Simulation summary

elemental silicon / optB88-vdW / unit cell volume 163.0 Å³ / number of atoms in the cell 8
hexagonal La3CuGaS7 [P6_3, No. 173] / r2SCANh / unit cell volume (Z = 2) 546.2 Å³ / volume per atom 22.76 Å³
Na2PbSe2O8 [R-3m] / DFT-LDA / unit cell volume (hexagonal axes, Z = 3) 508.7 Å³
trigonal HgZn3SSe3 [P3m1, No. 156] / Stillinger-Weber (force field) / unit cell volume 186.3 Å³ / number of formula units Z 1
α-divanadium pentoxide [Pmmn, No. 59] / BLYP (remark: it relaxed far from the starting structure) / unit cell volume 230.9 Å³ / number of atoms in the cell 14
cubic Cr3ZnN [Pm-3m, No. 221] / DFT (PBEsol) / unit cell volume (5 atoms) 53.58 Å³
rock salt strontium monotelluride [Fm-3m, No. 225] / PET-MAD-S 1.6 (machine-learned potential) / unit cell volume (Z = 4) 299.4 Å³ / volume per atom 37.43 Å³
KTl4AgS3 [Cm] / r2SCAN+rVV10 / unit cell volume (Z = 2) 516.4 Å³ / volume per atom 28.69 Å³